DFT results

beta-trisilicon tetranitride in P6_3/m, no. 176, Mg incorporated on the Si sublattice adjacent to an interstitial O atom (Mg(Si)–O(i)) by r2SCAN (remark: the host may rearrange around Mg_Si–O_i(-4); Mg_Si–O_i(-4) may not be converged; Mg_Si–O_i can rearrange into a lower defect; the host may rearrange around O_i(-2)) -> binding energy of the complex for Mg(Si)^2- + O(i)^2- ⇌ (Mg(Si)-O(i))^4- (isolated defects minus complex) -1.28 eV